{"compound": "BaFe2O4", "space_group": "Cmc21", "method": "r²SCAN+U and HSE06", "wavenumber of the highest-lying longitudinal polar phonon [cm-1]": 800}